Simulation summary

* tetragonal Ca₂Pd₅Zn₂Sb [No. 127]: r2SCAN absorption cross section per unit volume of a small sphere in water from 400 to 700 nm 19 μm²/μm³, absorption cross section per unit volume of a small sphere in water from 700 to 1350 nm 4.1 μm²/μm³
* NdRh4B4 [P42/nmc]: r2SCAN absorption cross section per unit volume of a small sphere in water from 400 to 700 nm 14 μm²/μm³, absorption cross section per unit volume of a small sphere in water from 700 to 1350 nm 5.1 μm²/μm³
* AuPS4 [P-1], Cl on S's site, site 2i at 0.33 0.97 0.83: HSE06 (+1/0) level relative to the valence band maximum 0.56 eV, (+1/0) level's depth below the conduction band minimum 1.31 eV, (0/−1) level relative to the valence band maximum 1.42 eV, (0/−1) level's depth below the conduction band minimum 0.45 eV
* monoclinic ordered SrZr₀.₅Ti₀.₅O₃ [No. 12], +1.6% isotropic strain within the (001) plane: PBEsol volume 13 A^3/atom